{"compound": "Hf2ZrSnSe8", "space_group": "P3m1", "method": "r²SCAN+D3(BJ)", "ΔHf [eV per atom]": -1.3}
{"compound": "Ca5Rh2Zn5", "space_group": "C2/m", "method": "r²SCAN", "ΔHf [eV per atom]": -0.3}
{"compound": "AcGaSe3", "space_group": "C2/m", "method": "r²SCAN+rVV10", "ΔHf [eV per atom]": -1.5}
{"compound": "YAlO3", "space_group": "P2_1/m", "experiment": "YAlO3 (perovskite, Pnma): formation enthalpy -1813.4 kJ/mol (298 K)", "method": "SCAN", "remark": "doubtful: it includes the strain energy of another functional's geometry", "ΔHf [eV per atom]": -3.7}
{"compound": "Sn3Si5", "space_group": "P3m1", "method": "r²SCAN", "ΔHf [eV per atom]": 0.2}
{"compound": "CrNbI6", "space_group": "Cm", "method": "r²SCAN+U+rVV10", "ΔHf [eV per atom]": -0.5}
{"compound": "Rb2Al3", "space_group": "I4/mmm", "method": "HSE", "ΔHf [eV per atom]": 0.0}
{"compound": "CaLaNi", "space_group": "Cmcm", "method": "r²SCAN", "ΔHf [eV per atom]": -0.2}
{"compound": "Li3MnO4", "space_group": "Pmn21", "method": "r²SCAN", "ΔHf [eV per atom]": -2.1}
{"compound": "Mo2O5", "space_group": "I-4", "method": "HSE", "ΔHf [eV per atom]": -1.9}
{"compound": "CsCmSe2", "space_group": "R-3m", "method": "r²SCAN+rVV10", "ΔHf [eV per atom]": -1.9}
{"compound": "Si2N2O", "space_group": "Cmc21", "experiment": "formation enthalpy -925 kJ/mol (sinoite, 298.15 K)", "method": "SevenNet-0 (machine-learned potential)", "ΔHf [eV per atom]": -1.7}
{"compound": "Sc8Fe2Rh", "space_group": "C2/m", "method": "r²SCAN", "ΔHf [eV per atom]": -0.1}
{"compound": "YGaCu2O2Se2", "space_group": "P4mm", "method": "HSE", "remark": "doubtful: it includes the strain energy of another functional's geometry", "ΔHf [eV per atom]": -1.4}
{"compound": "A15 V3Au", "space_group": "Pm-3n", "method": "r²SCAN", "ΔHf [eV per atom]": -0.1}
{"compound": "Au2AgIn", "space_group": "I4/mmm", "method": "GGA-PBEsol", "ΔHf [eV per atom]": -0.1}
{"compound": "HfZrGe2O8", "space_group": "Cm", "method": "r²SCAN", "ΔHf [eV per atom]": -2.7}
{"compound": "Cr4AgZnO8", "space_group": "F-43m", "method": "HSE", "ΔHf [eV per atom]": -1.9}
{"compound": "Pd2CoSn", "space_group": "F-43m", "method": "r²SCAN", "ΔHf [eV per atom]": -0.2}
{"compound": "LiCuS", "space_group": "Cmcm", "method": "r²SCAN+D4", "remark": "doubtful: it includes the strain energy of another functional's geometry", "ΔHf [eV per atom]": -0.8}
{"compound": "Mn3Al2B2", "space_group": "Cmmm", "system": "FM spin arrangement", "method": "HSE", "remark": "doubtful: it includes the strain energy of another functional's geometry", "ΔHf [eV per atom]": 0.1}
{"compound": "Na3Tl3FeO8", "space_group": "C2/m", "method": "r²SCAN", "ΔHf [eV per atom]": -1.2}
{"compound": "BaZn9Al4", "space_group": "I4/mcm", "method": "r²SCAN", "ΔHf [eV per atom]": -0.2}
{"compound": "VCu3", "space_group": "Pm-3m", "method": "r²SCAN+rVV10", "ΔHf [eV per atom]": 0.2}
{"compound": "ZnBe2N2", "space_group": "R3m", "method": "r²SCAN", "ΔHf [eV per atom]": -0.8}
{"compound": "C2H6ClN5O4", "space_group": "P-1", "method": "r²SCAN+rVV10", "ΔHf [eV per atom]": -0.2}
{"compound": "WTa3Te8", "space_group": "P-6m2", "method": "PET-OMAD-S (machine-learned potential)", "remark": "doubtful: it includes the strain energy of another functional's geometry", "ΔHf [eV per atom]": -0.3}
{"compound": "K3AsS4", "space_group": "Pnma", "method": "r²SCAN+rVV10", "ΔHf [eV per atom]": -1.1}
{"compound": "BaNi2Ga5", "space_group": "Immm", "method": "r²SCAN", "ΔHf [eV per atom]": -0.5}
{"compound": "MnAg6Pt2", "space_group": "Immm", "method": "PET-OMat-S (machine-learned potential)", "ΔHf [eV per atom]": 0.0}
{"compound": "rocksalt ScN", "space_group": "Fm-3m", "experiment": "formation enthalpy -75 kcal/mol (298 K)", "method": "rev-vdW-DF2", "ΔHf [eV per atom]": -2.1}
{"compound": "V2MoWS8", "space_group": "Pmm2", "method": "PET-OMAD-S (machine-learned potential)", "remark": "doubtful: it includes the strain energy of another functional's geometry", "ΔHf [eV per atom]": -1.0}